First-principles data

When FeIr5 [Cm] is calculated with r2SCAN, the C46 is 23.7 GPa.
When Co3Ni3V2 [Pmmm] is calculated with r2SCAN, the spectral width of the indefinite-permittivity range is 0.00 eV and the mean interband ε″ (800–2500 nm) is 51.
We ran r2SCAN on CuGe2Ta [P4/nmm] and found that its bulk modulus B_0 is 160 GPa.
We ran HSE06 on a defect pair of magnesium at the silicon position and a vacancy on the silicon sublattice (Mg_Si–V_Si) in 4H-silicon carbide (remark: Mg_Si–v_Si(-3) can rearrange into a lower defect; Mg_Si–v_Si(-4) may not be converged; Mg_Si–v_Si can rearrange into a lower defect) and found that its (4-/3-) CTL above the VBM is 3.00 eV and its (4-/3-) CTL below the CBM is 0.14 eV.